DFT results

Q: What does r²SCAN+rVV10 give for TcPoF6 (C2/m)?
A: The volume of the unit cell (16 atoms) is 248.3 Å³.

Q: What does PET-OMAD-S (machine-learned potential) give for LaPdGe2Si (I4mm)?
A: The volume of the unit cell is 190.2 Å³ and the number of atoms in the cell is 10.

Q: What does optB88-vdW give for InSc$_{2}$YC (P4/mmm, No. 123)?
A: The volume of the unit cell is 102.3 Å³, the number of atoms in the cell is 5 and the volume per atom is 20.45 Å³.

Q: What does r²SCAN+D3(BJ)-ATM give for Sn$_{2}$NbSe$_{2}$S$_{4}$ (C2/m, No. 12)?
A: The volume of the unit cell (Z = 2) is 426.0 Å³.

Task: estimate the r²SCAN+D3(BJ) result for 1T-SnSSe.
Answer: volume of the unit cell (3 atoms) 73.80 Å³ and volume per atom 24.60 Å³

Q: What does r²SCAN give for SnRb$_{2}$BrCl$_{3}$I$_{2}$ (Fmm2, No. 42)?
A: The volume of the unit cell is 1288 Å³, the number of formula units Z is 4 and the volume per atom is 35.77 Å³.

Task: estimate the GGA-PBEsol result for PtMn$_{3}$O (P$\bar{4}$m2, No. 115).
Answer: volume of the unit cell (Z = 1) 59.29 Å³

Q: What does r²SCAN give for WMoSr$_{2}$O$_{6}$ (P$\bar{1}$, No. 2)?
A: The volume of the unit cell is 126.0 Å³ and the number of formula units Z is 1.

Q: What does r²SCAN give for ScLaO$_{2}$ (C2/m, No. 12)?
A: The volume of the unit cell (8 atoms) is 156.3 Å³.

Task: estimate the SevenNet-l3i5 (machine-learned potential) result for InAlNb$_{6}$ (Pm$\bar{3}$, No. 200).
Answer: volume of the unit cell 147.0 Å³ and number of formula units Z 1

Task: estimate the GGA-PBEsol result for Ga$_{5}$P$_{3}$Se$_{3}$ (Pmm2, No. 25).
Answer: volume of the unit cell 242.2 Å³ and number of atoms in the cell 11

Q: What does r²SCAN give for Sc5Rh3 (P63/mcm)?
A: The volume of the unit cell is 301.0 Å³ and the number of atoms in the cell is 16.

Task: estimate the PBE+U result for MnAg$_{8}$O$_{6}$ (R$\bar{3}$, No. 148).
Answer: volume of the unit cell (hexagonal axes, Z = 3) 623.7 Å³

Q: What does EAM (force field) give for Pd$_{8}$Mo (I4/mmm, No. 139)?
A: The volume of the unit cell is 271.4 Å³ and the number of atoms in the cell is 18.

Q: What does MACE-MPA-0 (machine-learned potential) give for KAuS2 (P4/mbm)?
A: The volume of the unit cell (Z = 2) is 214.7 Å³ and the volume per atom is 26.83 Å³.

Q: What does r²SCAN give for orthorhombic LaInO3 (Pnma)?
A: The volume of the unit cell (Z = 4) is 281.6 Å³ and the volume per atom is 14.08 Å³.

Task: estimate the r²SCAN result for Sc$_{2}$YGe$_{4}$ (Immm, No. 71).
Answer: volume of the unit cell 279.5 Å³ and number of formula units Z 2

Task: estimate the r²SCAN+rVV10 result for Bi$_{3}$PdRh$_{3}$Li$_{2}$ (P6$_{3}$/mcm, No. 193).
Answer: volume of the unit cell 315.2 Å³ and number of formula units Z 2

Task: estimate the r²SCAN result for MnPt4 (I4/m).
Answer: volume of the unit cell (Z = 2) 151.2 Å³

Task: estimate the r²SCAN result for LuHfF7 (Imm2).
Answer: volume of the unit cell 273.6 Å³ and number of formula units Z 2

Task: estimate the r²SCAN+rVV10 result for C$_{16}$H$_{14}$K$_{2}$N$_{6}$O$_{5}$ (C2, No. 5).
Answer: volume of the unit cell 887.5 Å³, number of formula units Z 2 and volume per atom 10.32 Å³

Task: estimate the r²SCAN result for Ta$_{3}$NpNa$_{4}$N$_{8}$ (R$\bar{3}$m, No. 166).
Answer: volume of the unit cell (hexagonal axes) 600.5 Å³ and number of formula units Z 3

Q: What does GGA-PBEsol give for Sr$_{3}$LiSbO$_{6}$ (R$\bar{3}$c, No. 167)?
A: The volume of the unit cell (hexagonal axes, Z = 6) is 921.6 Å³ and the volume per atom is 13.96 Å³.

Q: What does HSE give for ordered In$_{0.2}$Al$_{0.8}$As$_{0.4}$Sb$_{0.6}$ (Cm, No. 8)?
A: The volume of the unit cell (20 atoms) is 550.7 Å³.

Q: What does r²SCAN give for ZnFe$_{2}$MnN (P4/mmm, No. 123)?
A: The volume of the unit cell is 57.10 Å³ and the number of formula units Z is 1.

Q: What does GGA-PBEsol give for CoAl2 (Fm-3m)?
A: The volume of the unit cell is 176.1 Å³ and the number of atoms in the cell is 12.

Q: What does r²SCAN give for Ba2NbIrO6 (Fm-3m)?
A: The volume of the unit cell (Z = 4) is 536.2 Å³.

Q: What does HSE06+D3 give for B1 MgSe?
A: The volume of the unit cell (Z = 4) is 155.0 Å³.

Q: What does MACE-MPA-0 (machine-learned potential) give for half-Heusler BiIrHf?
A: The volume of the unit cell is 270.8 Å³, the number of atoms in the cell is 12 and the volume per atom is 22.57 Å³.

Task: estimate the PET-OMAD-S (machine-learned potential) result for Cu2ScAlSe4 (Aem2).
Answer: volume of the unit cell 715.6 Å³ and number of atoms in the cell 32

Q: What does GGA-PBE give for monoclinic HfO$_{2}$ (P2$_{1}$/c, No. 14)?
A: The volume of the unit cell is 140.0 Å³, the number of formula units Z is 4 and the volume per atom is 11.67 Å³.

Q: What does r²SCAN give for Cu$_{3}$CoZr$_{4}$ (P4/mmm, No. 123)?
A: The volume of the unit cell (8 atoms) is 136.9 Å³.